| Formula | Space group | Functional | Result |
|---|---|---|---|
| Ni₅Mn₂Sb | I4/mmm | DFT-r2SCAN | heat of formation -0.2 eV atom⁻¹ |
| Sc₂Ag₃ | I4/mmm | DFT-r2SCAN | B0 94 GPa |
| BaLaScZrO₆ | C2/m | DFT (LDA) | heat of formation -3.7 eV atom⁻¹ |
| 2H-TaS2 | P63/mmc | r2SCAN+rVV10 | exfoliation energy 22.54 meV Å⁻² |